crystal  space group  functional  result
CsTlGeCl5Br  Imm2, No. 44  mBEEF  unit cell volume 566.8 Å³; number of atoms in the cell 18
CrSbF6  R-3, No. 148  PBEsol  unit cell volume (hexagonal axes) 353.4 Å³; number of formula units Z 3
α-Ta  -  MS2  unit cell volume 35.28 Å³; number of atoms in the cell 2
Al6SbAs5  Cm, No. 8  r2SCAN0  unit cell volume (24 atoms) 586.0 Å³
MnSi2  I4/mcm, No. 140  OFR2  unit cell volume 147.1 Å³; number of atoms in the cell 12; volume per atom 12.26 Å³
TlInF6  R-3, No. 148  SevenNet-0 (machine-learned potential)  unit cell volume (hexagonal axes, 24 atoms) 399.0 Å³
YInSc2Te2  P4mm, No. 99  PBEsol  unit cell volume 152.7 Å³; number of formula units Z 1
Cu2ZnSnSeS3  Cm, No. 8  HSE06  unit cell volume 335.0 Å³; number of formula units Z 2
HfTa2W8  C2/m, No. 12  r2SCAN  unit cell volume (Z = 2) 364.7 Å³
Ba4S3O  Pm-3m  LDA  unit cell volume 230.9 Å³; number of formula units Z 1; volume per atom 28.86 Å³
MgO2  Pa-3, No. 205  r2SCAN+D3(BJ)  unit cell volume 111.7 Å³; number of formula units Z 4
Ba2Ag2S2Se  C2/m, No. 12  PET-OMat-S (machine-learned potential)  unit cell volume 411.6 Å³; number of atoms in the cell 14
B3NPAs  P3m1, No. 156  PBE  unit cell volume 63.70 Å³; number of formula units Z 1
Pd8TeS  P-4, No. 81  PBEsol  unit cell volume (10 atoms) 155.4 Å³
SrV2O5  Pmmn  HSE06  unit cell volume (Z = 2) 215.8 Å³
Pt4B3  C2/c, No. 15  LDA  unit cell volume (Z = 4) 322.3 Å³; volume per atom 11.51 Å³
K2CoH5  P4/mmm, No. 123  r2SCAN  unit cell volume 112.6 Å³; number of atoms in the cell 8; volume per atom 14.08 Å³
Na4CuNCl2  Immm, No. 71  HSE12s  unit cell volume 348.3 Å³; number of formula units Z 2; volume per atom 21.77 Å³
HfZrTa2Ge2  I4mm, No. 107  r2SCAN  unit cell volume 221.2 Å³; number of atoms in the cell 12
FeB-type TiSi  Pnma, No. 62  PET-OMat-S (machine-learned potential)  unit cell volume 119.6 Å³; number of formula units Z 4
Pr3Co4Sn13  Pm-3n, No. 223  r2SCAN  unit cell volume (Z = 2) 885.2 Å³
CuScTe2  I-42d, No. 122  r2SCAN  unit cell volume 486.2 Å³; number of atoms in the cell 16
Hf4GeAs  P4/mcc, No. 124  r2SCAN  unit cell volume 229.0 Å³; number of formula units Z 2; volume per atom 19.08 Å³
TiPt3  I4/mmm, No. 139  AM05  unit cell volume (Z = 2) 118.0 Å³; volume per atom 14.76 Å³
HgZnBiI  Pmma, No. 51  HSE06+D3  unit cell volume 509.6 Å³; number of atoms in the cell 16
W2Si3As3S4  P-6, No. 174  r2SCAN+D4  unit cell volume 512.6 Å³; number of formula units Z 2
C14 CaMg2  -  revPBE+D3  unit cell volume (12 atoms) 319.8 Å³; volume per atom 26.65 Å³
Ti9Re7Ni2  P-31m, No. 162  r2SCAN  unit cell volume 263.7 Å³; number of formula units Z 1
MgZnO2  R-3m  LDA  unit cell volume (hexagonal axes) 110.6 Å³; number of atoms in the cell 12
TaWSi2As2  P4mm, No. 99  MS-PBEl  unit cell volume 93.52 Å³; number of atoms in the cell 6
Ag2CdPbS2Se2  Fmm2, No. 42  optB88-vdW  unit cell volume 882.8 Å³; number of formula units Z 4
Sn3Cu2AgS8  R-3m, No. 166  HSE06  unit cell volume (hexagonal axes, Z = 3) 914.6 Å³